Formula & Space group & Theory & Result \\
\hline
GeSi4C5 & I-4m2 & PET-OMAD-S (machine-learned potential) & lowest zone-center optical phonon frequency (negative if imaginary) 177.4 cm⁻¹; mean coefficient of linear thermal expansion at room temperature 2.479 ppm/K; mean Gruneisen parameter ⟨γ⟩ (300 K) 0.682; isobaric heat capacity C$_p$ at room temperature 144.1 J/(mol K); entropy (298.15 K) 105.0 J/(mol K) \\
La$_3$InSn$_3$ & C2/m & r2SCAN & energy above the convex hull 51 meV per atom; atomisation energy per atom 4.24 eV/atom; electronic density of states at the Fermi level N(E$_F$) 0.72 per eV per atom; band value of the electronic specific heat coefficient 11.83 mJ/(mol K²); ρ 6.84 g/cm^3; formation energy per atom including spin-orbit coupling -0.819 eV/atom \\